Na3InPu3Se8 (R-3m) was studied in r2SCAN+rVV10, where its unscreened plasma frequency equals 0.28 eV, its rms band velocity at the Fermi level equals 0.36 ×10⁵ m/s, its interconnect figure of merit ρλ equals 310 ×10⁻¹⁶ Ω m², its lowest plasma frequency ωp equals 0.04 eV, its largest principal value of ωp equals 0.35 eV and its ρλ product along the best axis equals 215 ×10⁻¹⁶ Ω m². Ga3Te4 (P-43m) was studied in r2SCAN+rVV10, where its average volume per atom equals 31.0 Å³/atom. Na2Li3FeO4 (Pnnm) (at 300 K) was studied in r2SCAN+U, where its lattice thermal conductivity κL equals 2.6 W/m-K, its κL (isotopically pure) equals 2.7 W/m-K, its lattice thermal conductivity of a polycrystal with 100 nm grains equals 2.1 W/m-K, its lattice thermal diffusivity equals 0.88 mm²/s, its constant-volume heat capacity equals 3.00 MJ/(m³ K) and its heat-capacity-weighted anharmonic phonon linewidth as a percentage of frequency equals 5.1. amorphous Ge14Sb10As6Te70 was studied in r2SCAN with HSE06's shift (remark: a learned potential made the glass), where its n (λ = 1550 nm) equals 4.606.